Computed values

Formula	Theory	Remark	Vibrational entropy at 300 K [k_B per atom]	Zero-point energy [meV per atom]
amorphous Si68Ca20B12 oxynitride with 8% N	r2SCAN+rVV10	a learned potential made the glass	1.79	101
a-HfSiAlON (23.2 at.% Hf, 7.4 at.% Si, 4.6 at.% Al, 58.3 at.% O and 6.5 at.% N)	r2SCAN+rVV10	a learned potential made the glass	2.18	78.2
amorphous Fe-B alloy (17 at.% B, balance Fe)	r2SCAN	a learned potential made the glass	3.05	47.2
amorphous Si71Sr19La10 oxynitride with 63% N	r2SCAN+rVV10	a learned potential made the glass	1.85	94.1
a-HfScSiON (29.8 at.% Hf, 7.9 at.% Sc, 2 at.% Si, 30.2 at.% O and 30.2 at.% N)	r2SCAN+rVV10	a learned potential made the glass	2.39	70.0
amorphous Si oxynitride with 30% N	r2SCAN+rVV10	a learned potential made the glass; the cells have voids	1.49	107
a-ZrBaON (28.4 at.% Zr, 9.5 at.% Ba, 54.1 at.% O and 8.1 at.% N)	r2SCAN+rVV10	a learned potential made the glass	2.65	62.1
a-Te-S-P-As (35 at.% S, 10 at.% P and 5 at.% As, balance Te)	r2SCAN+rVV10	a learned potential made the glass	4.94	30.9
amorphous lanthanum strontium oxide (La0.72Sr0.28O1.36)	r2SCAN+rVV10	a learned potential made the glass	3.34	45.4
a-Te-Ge-Si-Sb (29 at.% Ge, 24 at.% Si and 16 at.% Sb, balance Te)	r2SCAN+rVV10	a learned potential made the glass	4.65	30.8
amorphous tin zinc gallium aluminum oxide (Sn0.57Zn0.2Ga0.14Al0.09O1.685)	r2SCAN+rVV10	a learned potential made the glass	2.36	69.3
amorphous hafnium silicon yttrium oxide (Hf0.59Si0.23Y0.18O1.91)	r2SCAN+rVV10	a learned potential made the glass	2.29	74.9
amorphous Si65H35 at 1.953 g/cm³	r2SCAN+rVV10	a learned potential made the glass; the alloy has partly unmixed	1.91	111
amorphous Zr-doped SiO2 (6 cation % Zr)	r2SCAN+rVV10	a learned potential made the glass	1.73	103
amorphous Al-doped La2O3 (11 cation % Al)	r2SCAN+rVV10	a learned potential made the glass	3.13	51.3
amorphous indium tin gallium zinc oxide (In0.84Sn0.06Ga0.05Zn0.05O1.505)	r2SCAN+rVV10	a learned potential made the glass	2.68	60.5
amorphous tantalum tellurium oxide (Ta0.27Te0.73O2.135)	r2SCAN+rVV10	a learned potential made the glass	2.74	64.7
non-crystalline hafnium magnesium strontium oxynitride (Mg/(Hf+Mg+Sr) = 0.27, Sr/(Hf+Mg+Sr) = 0.08, N/(N+O) = 0.06)	r2SCAN+rVV10	a learned potential made the glass	2.44	66.7
amorphous Co74Fe15Hf11	r2SCAN	a learned potential made the glass	3.75	34.6
a-SiAlON (26.8 at.% Si, 8.5 at.% Al, 61.5 at.% O and 3.2 at.% N)	r2SCAN+rVV10	a learned potential made the glass	1.66	102
amorphous Fe63Ni23Nb14	r2SCAN	a learned potential made the glass; some cells are partly ordered	3.67	35.3
amorphous Fe-B-Cr alloy (32 at.% B and 9 at.% Cr, balance Fe)	r2SCAN	a learned potential made the glass	2.60	57.8
amorphous zinc gallium tin oxide (Zn0.42Ga0.3Sn0.28O1.43)	r2SCAN+rVV10	a learned potential made the glass	2.53	65.5
a-HfLaZrAlON (17.6 at.% Hf, 7.6 at.% La, 6.1 at.% Zr, 4.7 at.% Al, 60.1 at.% O and 3.8 at.% N)	r2SCAN+rVV10	a learned potential made the glass	2.48	66.7